NiAlCrO4 in P2/c | r2SCAN+U | cell volume V 272.4 Å³ | number of atoms in the cell 28
Zr3Co8In in P3m1 | DFT-r2SCAN | volume of the conventional unit cell 167.2 Å³ | number of formula units Z 1
Th2OsI2 in R-3m | r2SCAN+rVV10 | unit cell volume (hexagonal axes) 499.2 Å³ | number of atoms in the cell 15 | volume per atom 33.28 Å³
YFe$_{2}$ intermetallic in Fd$\bar{3}$m | vdW-DF2 (remark: doubtful) | cell volume V 413.0 Å³ | number of formula units Z 8
zirconium orthosilicate in Cmmm | DFT (LDA) | unit cell volume (Z = 2) 120.8 Å³ | volume per atom 10.06 Å³
Nd3Ni2In2Sn5 in Cmmm | DFT-r2SCAN | volume of the conventional unit cell (24 atoms) 573.4 Å³ | volume per atom 23.89 Å³
α-cristobalite SiO2 in P41212 | DFT-PBEsol | unit cell volume 179.2 Å³ | number of formula units Z 4
NiAgRu$_{2}$ intermetallic in I4/mmm | PET-OMat-S (machine-learned potential) | unit cell volume 111.4 Å³ | number of atoms in the cell 8
magnesium gallium sulfide in C2/c | B3LYP | volume of the unit cell (Z = 12) 1865 Å³
CsRbSnI$_{6}$ (cesium rubidium tin iodide) in I$\bar{4}$m2 | PET-OMat-S (machine-learned potential) (remark: doubtful) | unit-cell volume (Z = 2) 858.9 Å³
In$_{8}$Sn$_{3}$ intermetallic in C2/m | DFT-r2SCAN | cell volume V 588.3 Å³ | number of formula units Z 2 | volume per atom 26.74 Å³
sodium lithium sulfate in I$\bar{4}$ | DFT-r2SCAN | conventional cell volume 165.9 Å³ | number of formula units Z 2